First-principles data

Au₃F₁₂Li₄ (Im-3) by DFT-r2SCAN => formation energy -2.01 eV per atom
S₄Sn₃ (C2/m) by r2SCAN+SOC (remark: The undoped crystal's own electrons and holes change the coefficient by 10 μV/K or more up to 10¹⁸ per cm³ at 600 K and up to 10¹⁹ at 900 K, and the second set's often at heavier doping and lower temperature too. Those values, of which some even have their sign reversed, hang on the gap, and on giving electrons and holes the same relaxation time. r2SCAN usually makes a gap too narrow. HSE06 gives these bands a gap of 0.73 eV) => undoped Seebeck coefficient (300 K) -230 μV/K, undoped Seebeck coefficient (600 K) -160 μV/K, undoped Seebeck coefficient (900 K) -134 μV/K